formula  space group  functional  remark  softest optical mode frequency at q = 0 (negative if unstable) [cm^-1]
Zr4FeCu3 intermetallic  P4/mmm  HSE  doubtful: the result may have an error that comes from the set-up or the analysis  -399.5